- YNiGe2 [Cmcm]: r²SCAN superconducting gap Δ 0.18 meV, superconducting gap spread 89 %, London length λL 53 nm, coherence length 450 nm, γ (with electron-phonon mass enhancement) 6.1 mJ/(K² mol of formula units), D(EF) including both spins 0.43 per eV per atom
- La2PtAuAl6 [P4mm]: r²SCAN superconducting gap Δ 0.062 meV, London length λL 58 nm, coherence length 1300 nm, γ (with electron-phonon mass enhancement) 14 mJ/(K² mol of formula units), D(EF) including both spins 0.43 per eV per atom, plasma frequency ωp 4.0 eV
- ScPdGa [Pnma]: r²SCAN superconducting gap Δ 0.23 meV, superconducting gap spread 57 %, London length λL 54 nm, coherence length 310 nm, γ (with electron-phonon mass enhancement) 5.2 mJ/(K² mol of formula units), D(EF) including both spins 0.45 per eV per atom
- ThNi2B2C [I4/mmm]: PBEsol + spin-orbit coupling superconducting gap Δ 0.62 meV, superconducting gap spread 110 %, London length λL 49 nm, coherence length 93 nm, γ (with electron-phonon mass enhancement) 13 mJ/(K² mol of formula units), D(EF) including both spins 0.55 per eV per atom
- rhombohedral tin triphosphide [R-3m]: r²SCAN superconducting gap Δ 0.018 meV, London length λL 62 nm, coherence length 6300 nm, γ (with electron-phonon mass enhancement) 2.7 mJ/(K² mol of formula units), D(EF) including both spins 0.21 per eV per atom, plasma frequency ωp 3.7 eV
- Rh2B [Pnma]: r²SCAN superconducting gap Δ 0.29 meV, superconducting gap spread 41 %, London length λL 75 nm, coherence length 120 nm, γ (with electron-phonon mass enhancement) 7.7 mJ/(K² mol of formula units), D(EF) including both spins 0.70 per eV per atom
- orthorhombic Nb3GaC [Cmcm]: r²SCAN superconducting gap Δ 0.27 meV, superconducting gap spread 62 %, London length λL 73 nm, coherence length 190 nm, γ (with electron-phonon mass enhancement) 8.2 mJ/(K² mol of formula units), D(EF) including both spins 0.46 per eV per atom
- cubic Ba3Ir4Sn4 [I-43m]: PBEsol + spin-orbit coupling superconducting gap Δ 0.046 meV, London length λL 100 nm, coherence length 890 nm, γ (with electron-phonon mass enhancement) 24 mJ/(K² mol of formula units), D(EF) including both spins 0.66 per eV per atom, plasma frequency ωp 2.3 eV
- hexagonal SrCaGa2Si2 [P6_3/mmc]: r²SCAN superconducting gap Δ 1.3 meV, superconducting gap spread 67 %, London length λL 91 nm, coherence length 34 nm, γ (with electron-phonon mass enhancement) 13 mJ/(K² mol of formula units), D(EF) including both spins 0.43 per eV per atom
- orthorhombic Ba4CaMg3 [Pmmm]: r²SCAN superconducting gap Δ 0.021 meV, London length λL 90 nm, coherence length 2600 nm, γ (with electron-phonon mass enhancement) 24 mJ/(K² mol of formula units), D(EF) including both spins 0.91 per eV per atom, plasma frequency ωp 2.6 eV
- orthorhombic LaSn2 [Cmmm]: r²SCAN superconducting gap Δ 0.13 meV, London length λL 59 nm, coherence length 680 nm, γ (with electron-phonon mass enhancement) 5.2 mJ/(K² mol of formula units), D(EF) including both spins 0.48 per eV per atom, plasma frequency ωp 4.2 eV
- NbPt2 [Immm]: PBEsol + spin-orbit coupling superconducting gap Δ 0.042 meV, London length λL 39 nm, coherence length 2200 nm, γ (with electron-phonon mass enhancement) 5.2 mJ/(K² mol of formula units), D(EF) including both spins 0.53 per eV per atom, plasma frequency ωp 5.9 eV